Simulation summary

Al3P2As in Imm2, (001) plane strained biaxially by +1.6%
functional: PBEsol
volume: 21.6 Å³ per atom

MnIr3Al2 in P-3m1, (10-10) surface plane, 11.0 Å slab
functional: PBEsol+DMFT
largest lasting moment of a d shell in the paramagnet: 3.579 μB
largest instantaneous moment of a d shell: 3.743 μB

Ag2GeTeS2 in Imm2, V(Te) defect, defect formation energy minimized over growth conditions
functional: r²SCAN+rVV10 with HSE06 band edges
remark: further charges may be stable
formation energy with Fermi level at valence band top (charge +2): 1.88 eV
formation energy with Fermi level at valence band top (charge +1): 1.99 eV
formation energy with Fermi level at valence band top (charge -2): 3.32 eV

V2RhIr3 in Cmmm
functional: r²SCAN with spin–orbit coupling
orbital moments (spins along a, V): 0.002 μB
orbital moments (spins along a, Rh): 0.009 μB
orbital moments (spins along c, V): 0.012 μB

LiInSn2N4 in I-42m
functional: HSE06
volume: 14.2 Å³ per atom

D022 TaPd3 in I4/mmm
functional: r2SCAN
resistivity at 300 K (a): 8.9 μΩ cm
resistivity at 300 K (c): 12 μΩ cm

LiYPdSi in F-43m
functional: WC
calculated smallest direct gap: 1.024 eV

In6GaSn5 in Immm
functional: r2SCAN
formation energy: 0.09 eV per atom

Zr6AgAu2 in Fmmm
functional: r2SCAN
formation energy: -0.34 eV per atom

In(101) on AlF3(10−10) (rhombohedral trifluoride structure)
functional: r²SCAN+rVV10 with HSE06 band edges
electron barrier: 1.70 eV

MoCu3 in Pm-3n
functional: optB88-vdW
remark: doubtful: it includes the strain energy of another functional's geometry
energy relative to the Pmmn structure: 193.4 meV/atom

Ca2InGe2 in P4/mbm
functional: r2SCAN
wavelength (dip in reflectance): 580 nm
reflectance (dip in reflectance): 46 %

Bi2MgS4 in C2/m
functional: r²SCAN with spin–orbit coupling
undoped Seebeck coefficient (best conducting, 900 K): -473 μV/K
undoped Seebeck coefficient (second, 900 K): 175 μV/K
undoped Seebeck coefficient (third, 900 K): -126 μV/K

cubic BaMoO3(100) on cubic KMgF3(100)
functional: r²SCAN+rVV10
shortest distance across: 2.02 Å
interface dipole: -0.356 eV

AlSb0.875As0.125/Ga0.0625Al0.9375Sb heterostructure (substrate: AlSb0.875As0.125(110))
functional: HSE06 with spin–orbit coupling
electron barrier from the first layer into the second: 0.000 eV
hole barrier from the first layer into the second: -0.135 eV
calculated first layer's gap: 1.518 eV
calculated second layer's gap: 1.383 eV

YbNbF7 in P2_1/m
functional: r2SCAN
net magnetic moment: 0.00 μB per atom